r2SCAN predicts that MoCuAl2 intermetallic (#123) has a volume of the unit cell (Z = 1) of 55.83 Å³ and a volume per atom of 13.96 Å³.

HSE06 gives ZnFe2S4 (Pc) a unit cell volume (Z = 2) of 303.0 Å³ and a volume per atom of 21.64 Å³.

PET-MAD-S 1.6+D3(BJ) (machine-learned potential) gives potassium copper hydride (KCuH2) (#12) a unit cell volume of 242.1 Å³ and a number of atoms in the cell of 16.

GFN1-xTB (tight binding) gives ZrSi4GeN8 (I-4) a unit cell volume (Z = 2) of 314.0 Å³.

SevenNet-0 (machine-learned potential) gives β-brass (CuZn) (#221) a unit cell volume (2 atoms) of 25.96 Å³.

r2SCAN predicts that CuPt-ordered InGaP2 (R3m) has a cell volume (hexagonal axes) of 275.8 Å³, a number of atoms in the cell of 12 and a volume per atom of 22.98 Å³.

r2SCAN predicts that Ta2WCN2 (#156) has a unit cell volume (Z = 1) of 64.14 Å³ and a volume per atom of 10.69 Å³.

PBEsol gives lanthanum gadolinium oxide (LaGdO3) (#156) a unit-cell volume of 74.58 Å³, a number of formula units Z of 1 and a volume per atom of 14.92 Å³.